Computed values

| crystal | case | functional | lattice thermal conductivity in its best direction at 500 K by the Boltzmann equation in r2SCAN [W/(m K)] | mean lattice thermal conductivity with one isotope of each element at 500 K by the Boltzmann equation in r2SCAN [W/(m K)] | share of the heat-carrying phonons' scattering that is by four-phonon collisions at 500 K by the Boltzmann equation in r2SCAN [%] | free path beyond which half of the heat is carried at 500 K by the Boltzmann equation in r2SCAN [nm] | lattice thermal conductivity along a at 500 K by the Boltzmann equation in r2SCAN [W/(m K)] | lattice thermal conductivity along b at 500 K by the Boltzmann equation in r2SCAN [W/(m K)] |
|---|---|---|---|---|---|---|---|---|
| ilmenite-type CaSnO₃ | temperature: 500 | r²SCAN | 7.52 | 6.81 | 5.9 | 35.6 | 7.52 | 7.52 |